{"formula": "NaCl-type potassium bromide", "case": "electrons", "xc": "r2SCAN + SOC", "peak thermoelectric power factor per relaxation time at 300 K [×10¹⁰ W/(m K² s)]": 2.6, "peak thermoelectric power factor per relaxation time at 600 K [×10¹⁰ W/(m K² s)]": 7.1, "peak thermoelectric power factor per relaxation time at 900 K [×10¹⁰ W/(m K² s)]": 13}
{"formula": "Y4BS3", "sg": "Cmmm", "xc": "r2SCAN meta-GGA", "reflectivity (450 nm) [%]": 20, "reflectivity (550 nm) [%]": 27, "reflectivity (633 nm) [%]": 37, "reflectivity (650 nm) [%]": 38}
{"formula": "sodium hydroselenide (NaHSe)", "sg": "P21/m", "xc": "PET-OMat-S (machine-learned potential)", "G_Hill [GPa]": 6.88, "Young's modulus E in the Hill approximation [GPa]": 18.18, "polycrystalline Poisson's ratio ν (Hill average)": 0.322, "longitudinal wave speed c_L in a polycrystal [km s⁻¹]": 3.027, "polycrystalline shear wave velocity [km s⁻¹]": 1.552, "elastic Debye temperature θ_D [K]": 190.8}
{"formula": "Na2LiTlI4", "sg": "Cmmm", "case": "ε_biax = +0.5% in the (010) plane", "xc": "DFT-LDA", "lowest Γ-point phonon frequency excluding acoustic modes (imaginary reported as negative) [cm^-1]": 32.53, "average high-frequency dielectric constant": 4.653, "isotropically averaged refractive index n(λ → ∞)": 2.157}
{"formula": "TaNiTe2", "sg": "Pmna", "case": "neutral Ni_i, 32-atom supercell, referenced to the pure elements", "xc": "MACE-MPA-0 (machine-learned potential)", "remark": "doubtful: it includes the strain energy of another functional's geometry", "E_f [eV]": 0.6}
{"formula": "LaAg(IO3)4", "sg": "Cc", "xc": "r2SCAN+rVV10", "number of electrons in occupied 4d states per Ag atom": 9.9, "band center ε_4d − E_VBM of occupied Ag states [eV]": -1.11, "number of electrons in occupied 5d states per La atom": 1.1, "band center ε_5d − E_VBM of occupied La states [eV]": -4.17, "number of electrons in occupied 4f states per La atom": 0.2, "band center ε_4f − E_VBM of occupied La states [eV]": -2.99}
{"formula": "Ta10Ga5GeC2", "sg": "P1", "xc": "r2SCAN meta-GGA", "shear modulus μ [GPa]": 84, "tensile modulus [GPa]": 220}
{"formula": "NaPuSnCl6", "sg": "P-31c", "xc": "r2SCAN+rVV10", "E above hull [meV/atom]": 63, "cohesive energy [eV/atom]": 3.74, "volumetric mass density [g/cm3]": 3.90, "ΔE_f with SOC [eV/atom]": -1.925}
{"formula": "CdTe(100)/InGaSb2(001) [zincblende (100)] heterojunction, lattice match 4", "xc": "r2SCAN+rVV10 with dielectric-dependent hybrid r2SCAN band edges", "remark": "not checked against measurements", "valence band offset ΔE_v (positive if lower in InGaSb2) [eV]": -0.80, "conduction band offset ΔE_c (positive if lower in InGaSb2) [eV]": 0.76}
{"formula": "Cr2AgAu9", "sg": "P4/mmm", "xc": "r2SCAN meta-GGA", "N(E_F) including spin-orbit coupling [per eV per atom]": 0.31}
{"formula": "amorphous Ga30Ge30W20Zn20 oxide", "xc": "r2SCAN+rVV10", "remark": "a learned potential made the glass", "c_v (harmonic, 500 K) [kJ/(kg K)]": 0.507, "c_v (harmonic, 600 K) [kJ/(kg K)]": 0.526}
{"formula": "Ag2MgSiTe4", "sg": "I-42m", "case": "Sb_Te", "xc": "the study of a defect (r2SCAN+rVV10, along one configuration coordinate)", "defect electron-phonon coupling strength (Huang-Rhys S)": 5.1, "room-temperature linewidth of the acceptor emission band [eV]": 0.20}
{"formula": "CaMn2Sb2", "sg": "P-3m1", "case": "300 K", "xc": "r2SCAN+rVV10", "median mean free path of heat-carrying phonons [nm]": 36, "median group velocity v_g of the heat carriers [km s⁻¹]": 1.9, "median phonon scattering time for heat-carrying modes [ps]": 19}
{"formula": "NbNi2Si2", "sg": "I4/mmm", "xc": "r2SCAN meta-GGA", "ρ(300 K) [micro-ohm cm]": 28}
{"formula": "Y4InSi", "sg": "P21/m", "xc": "r2SCAN meta-GGA", "volumetric mass density [g/cm3]": 5.04}
{"formula": "YVF5", "sg": "C2/c", "xc": "r2SCAN+U", "conduction-band density-of-states effective mass [m_e]": 0.64, "effective density of states in the conduction band at 300 K [cm⁻³]": 1.3e+19, "gap to the next-higher conduction band in the same spin channel [eV]": 0.77, "density-of-states mass m_d* for holes [m_e]": 38, "effective density of states for holes at T = 300 K [cm⁻³]": 5.8e+21, "energy separation to the next valence band of the same spin [eV]": 0.01}